Calculated properties

Ge6SiC in No. 6; PBEsol; unit cell volume: 155.4 Å³; number of formula units Z: 1; volume per atom: 19.43 Å³
Zr2TeSe in Imma; r2SCAN; cell volume: 401.0 Å³; number of formula units Z: 4
RuIr in No. 12; PBEsol; unit cell volume (8 atoms): 109.5 Å³
Ag2ScSbSe4 in No. 67; r2SCAN; unit cell volume (32 atoms): 732.7 Å³; volume per atom: 22.90 Å³